With DFT-r2SCAN, we obtain for ZnIn2GeN4 (Pc) a K0 of 159 GPa.
Calculations on CuAlZrS4 (Imma) with r2SCAN + spin-orbit coupling (remark: The undoped crystal's own electrons and holes change the coefficient by 10 μV/K or more up to 10¹⁸ per cm³ at 300 K, up to 10¹⁹ at 600 K and up to 10²⁰ at 900 K, and the second set's often at heavier doping and lower temperature too. Those values, of which some even have their sign reversed, hang on the gap, and on giving electrons and holes the same relaxation time. r2SCAN usually makes a gap too narrow. HSE06 gives these bands a gap of 0.86 eV) yield an intrinsic σ/τ at 300 K of 0.025 ×10¹⁸ per Ω m s, an intrinsic σ/τ at 600 K of 0.57 ×10¹⁸ per Ω m s and an intrinsic σ/τ at 900 K of 2.0 ×10¹⁸ per Ω m s.
Calculations on the inner-shell 3d electrons of Sn atoms in alpha-tin tungstate (reference: white tin, in space group 141) with DFT-r2SCAN yield a binding energy with respect to the top of the valence band of 485.09 eV, a XPS chemical shift of 0.19 eV, an initial-state contribution to the core-level shift of -1.39 eV and a screening contribution to ΔEB of 1.58 eV.
With DFT-r2SCAN, we obtain for Sc4FeGa (P-1) an atomic volume of 20.7 Å³/atom.
With DFT-HSE06, we obtain for the aluminum vacancy paired with a calcium-for-lanthanum substitution in rhombohedral perovskite lanthanum aluminate (remark: the host may rearrange around Ca_La–v_Al(+1); a lower state of Ca_La–v_Al(+1) may be missing; a level of Ca_La–v_Al may be missing) a net magnetic moment of the defect with charge +1 of 1 μ_B.
Calculations on Mg2Ir5CuB2 (P4/mbm) with DFT-r2SCAN yield an imaginary part of the interband dielectric function at 3 eV of 12 and an imaginary part of the interband dielectric function at 5 eV of 8.3.
With r2SCAN+rVV10, we obtain for P63/mmc V2AlC(0001) on Ima2 Ca2Al2O5(010) a shortest interfacial contact distance of 2.03 angstrom and an interface dipole potential of 1.47 eV.
With DFT-r2SCAN, we obtain for ScPd4Sb (C2/m) (remark: metallic, and in good metals electrons carry most of the heat) a B/G of 4.70, a longitudinal sound velocity of 4.38 km s⁻¹, a speed of sound (transverse waves) of 1.78 km s⁻¹, a Debye-averaged speed of sound of 2.02 km s⁻¹, a Debye temp. of 236 K and an amorphous limit of the lattice thermal conductivity of 0.68 W m⁻¹ K⁻¹.
Calculations on La5Pt2Bi (I4/mcm) with DFT-r2SCAN yield a N_5d(EF) of La in states/(eV·La atom) of 0.95, a N_4f(EF) of La in states/(eV·La atom) of 0.11, a N_5d(EF) of Pt in states/(eV·Pt atom) of 0.14, a N_6s(EF) of Bi in states/(eV·Bi atom) of 0.030 and a N_6p(EF) of Bi in states/(eV·Bi atom) of 0.20.
Calculations on Bi12AuGa11O48 (C2/m) with DFT-HSE06 yield a density ρ of 8.30 g/cm3 and an energy above the convex hull of competing phases of 145 meV/atom.
With DFT-PBEsol, we obtain for LiHfIrSn (F-43m) a K0 of 157 GPa.
With DFT-r2SCAN, we obtain for Rh3Ga (Imm2) a number of electrons in occupied 4d states per Rh atom of 8.2, a centroid of the occupied Rh 4d PDOS (EF = 0) of -2.95 eV, a number of electrons in occupied 4s states per Ga atom of 1.1, a centroid of the occupied Ga 4s PDOS (EF = 0) of -7.68 eV, a number of electrons in occupied 4p states per Ga atom of 2.1 and a centroid of the occupied Ga 4p PDOS (EF = 0) of -4.30 eV.